[GGA-PBEsol] K2RhO2F (P-3m1, trigonal): long-wavelength refractive index (mean over directions) = 2.275
[GGA-PBEsol] MgV2O6 (magnesium metavanadate) (C2/m, monoclinic), -3.6% strain along [100], no Poisson relaxation: long-wavelength refractive index (mean over directions) = 2.054